When intermetallic Sc2RhAu6 (C2/m, No. 12) is calculated with r²SCAN, the interband ε2 (3 eV) is 14 and the interband ε2 (5 eV) is 7.6. We ran r²SCAN on V2KTeO8 (C2/m, No. 12) and found that its interband ε2 (0.5 eV) is 0.00, its interband ε2 (0.75 eV) is 0.00, its interband ε2 (1 eV) is 0.01, its interband ε2 (1.25 eV) is 0.32, its interband ε2 (1.5 eV) is 6.8 and its interband ε2 (2 eV) is 1.1. When intermetallic Zr2PtAl (Amm2, No. 38) is calculated with r²SCAN, the interband ε2 (3 eV) is 12 and the interband ε2 (5 eV) is 8.3. We ran r²SCAN on zirconium nitride (Zr2N) (P42/mnm, No. 136) and found that its interband ε2 (3 eV) is 13 and its interband ε2 (5 eV) is 7.8. We ran r²SCAN on hafnium manganese antimonide (HfMnSb2) (P-3m1, No. 164) and found that its interband ε2 (0.5 eV) is 14, its interband ε2 (0.75 eV) is 16, its interband ε2 (1 eV) is 19, its interband ε2 (1.25 eV) is 17, its interband ε2 (1.5 eV) is 15 and its interband ε2 (2 eV) is 14. We ran r²SCAN on ordered Sr0.5Ca0.5Ag5 (Pmmm, No. 47) and found that its interband ε2 (3 eV) is 1.5 and its interband ε2 (5 eV) is 3.8. We ran r²SCAN on zirconium germanide (ZrGe3) (Cmcm, No. 63) and found that its interband ε2 (0.5 eV) is 82, its interband ε2 (0.75 eV) is 47, its interband ε2 (1 eV) is 33, its interband ε2 (1.25 eV) is 31, its interband ε2 (1.5 eV) is 34 and its interband ε2 (2 eV) is 31. When Sr2Cu2SbP (P-6m2) is calculated with r²SCAN, the interband ε2 (3 eV) is 12 and the interband ε2 (5 eV) is 5.4.